DFT results

PBEsol+U gives KVBr4Cl2 in I-4m2 (remark: doubtful: it includes the strain energy of another functional's geometry) a ΔE_mix vs. F-43m KVCl6 and F-43m KVBr6 of -5.292 meV per atom.